DFT results

compound & theory & result \\
\hline
Pt(111) [Fm-3m]/InSe(0001) [P-6m2] junction & r²SCAN+rVV10 & shortest distance across 2.54 Å; interface dipole 1.08 eV \\
Pb(110) [Fm-3m]/La2Zr2O7(110) [Fd-3m] junction & r²SCAN+rVV10 & shortest distance across 2.36 Å; interface dipole 1.12 eV \\
Y2C(0001) [R-3m]/MgNb2O6(100) [Pbcn] junction & r²SCAN+rVV10 & shortest distance across 2.10 Å; interface dipole 1.60 eV \\
Fm-3m TiC(100) on I41/amd HfSiO4(110) & r²SCAN+rVV10 & shortest distance across 2.16 Å; interface dipole -0.387 eV \\
Ru(0001) [P63/mmc]/SnO2(100) [P42/mnm] junction, coincidence cell 3 & r²SCAN+rVV10 & shortest distance across 1.96 Å; interface dipole -1.18 eV \\
V2AlC(0001) [P63/mmc]/PbSe(111) [Fm-3m] junction & r²SCAN+rVV10 & shortest distance across 2.42 Å \\
VP(10-10) [P63/mmc]/Hf2N2S(0001) [P-3m1] junction & r²SCAN+rVV10 & shortest distance across 1.71 Å; interface dipole 0.26 eV \\
SiO2(10-10) [P3221]/CaF2(110) [Fm-3m] junction & r²SCAN+rVV10 & shortest distance across 1.62 Å \\
Fm-3m Au(110) on R-3m KNdS2(10-14) & r²SCAN+rVV10 & shortest distance across 2.44 Å; interface dipole 1.73 eV \\
TaN(11-20) [P-62m]/PtSn(10-11) [P63/mmc] junction & r²SCAN+rVV10 & shortest distance across 2.11 Å \\
La2BiO2(103) [I4/mmm]/Ta2O5(110) [C2/c] junction & r²SCAN+rVV10 & shortest distance across 1.92 Å; interface dipole 0.04 eV \\
Nb3S4(10-10) [P63/m]/Pb2ZrTiO6(100) [I4mm] [perovskite (110)] junction & r²SCAN+rVV10 & shortest distance across 1.95 Å \\
P42/mnm Bi2MgO6(100) on I-42d SiO2(001) & r²SCAN+rVV10 & shortest distance across 1.65 Å \\
Ni(100) [Fm-3m]/ZrO2(001) [P42/nmc] junction & r²SCAN+rVV10 & shortest distance across 1.98 Å; interface dipole 0.499 eV \\
YPd3(111) [Pm-3m]/Ba3Nb2O8(0001) [R-3m] junction & r²SCAN+rVV10 & shortest distance across 2.51 Å; interface dipole 3.79 eV \\
NiAl(110) [Pm-3m]/La2O3(01-11) [P-3m1] junction & r²SCAN+rVV10 & shortest distance across 1.85 Å; interface dipole 2.27 eV \\
Ir2P(100) [Fm-3m]/Ge(100) [Fd-3m] junction & r²SCAN+rVV10 & shortest distance across 2.45 Å; interface dipole 0.70 eV \\
Cu(100) [Fm-3m]/GaAs(100) [F-43m] junction & r²SCAN+rVV10 & shortest distance across 2.38 Å; interface dipole -1.11 eV \\
P4mm BaTiO3(100) on F-43m ScNiSb(100) & r²SCAN+rVV10 & shortest distance across 1.99 Å \\
Ir2P(100) [Fm-3m]/CaSnF6(11-20) [R-3] junction & r²SCAN+rVV10 & shortest distance across 2.13 Å; interface dipole 0.498 eV \\
Fd-3m CoAl2O4(111) on P63/mmc WS2(0001) & r²SCAN+rVV10 & shortest distance across 2.62 Å; interface dipole 0.454 eV \\
Pt(111) [Fm-3m]/ZnS(111)A [F-43m] junction, coincidence cell 3 & r²SCAN+rVV10 & shortest distance across 2.21 Å; interface dipole 0.0163 eV \\
B(10-11) [R-3m]/AlPO4(0001) [P3121] junction & r²SCAN+rVV10 & shortest distance across 1.48 Å \\
AuSn(10-11) [P63/mmc]/CuNbO3(110) [C2/m] junction & r²SCAN+rVV10 & shortest distance across 2.24 Å \\
Zr2InN(0001) [P63/mmc]/BN(111)B [F-43m] junction, coincidence cell 2 & r²SCAN+rVV10 & shortest distance across 2.21 Å; interface dipole -0.711 eV \\
V3B2(100) [P4/mbm]/GeO2(10-10) [P3121] junction & r²SCAN+rVV10 & shortest distance across 1.85 Å; interface dipole -2.03 eV \\
TaN(100) [Fm-3m]/YScO3(100) [Pnma] junction & r²SCAN+rVV10 & shortest distance across 2.04 Å; interface dipole 0.20 eV \\
P6/mmm YSi2(10-10) on I-42d CuInTe2(001) & r²SCAN+rVV10 & shortest distance across 2.29 Å; interface dipole -0.824 eV \\
Os(0001) [P63/mmc]/Y2SiO5(11-1) [C2/c] junction & r²SCAN+rVV10 & shortest distance across 2.01 Å; interface dipole 2.02 eV \\
FeRh(110) [Pm-3m]/XeF2(101) [I4/mmm] junction & r²SCAN+rVV10 & shortest distance across 1.76 Å; interface dipole -2.63 eV \\
TiSi2(021) [Cmcm]/Gd2O3(110) [Ia-3] junction & r²SCAN+rVV10 & shortest distance across 1.72 Å; interface dipole 3.03 eV \\
Pd(100) [Fm-3m]/PtS(101) [P42/mmc] junction & r²SCAN+rVV10 & shortest distance across 2.24 Å; interface dipole -0.0807 eV \\